Calculated properties

We ran a symmetry test for polarity (on r²SCAN's structure) on α-Cs2MoO4 (Pnma) and found that its ideal switching field is 0 MV/cm.